DFT results

ScMn4B4 (P42/n) by r2SCAN meta-GGA -> convex hull distance ΔE_hull 154 meV atom⁻¹, E_coh 4.99 eV atom⁻¹, DOS at EF 0.39 per eV per atom, bare linear specific-heat coefficient γb 8.28 mJ/(mol K²), D_calc 5.52 g/cc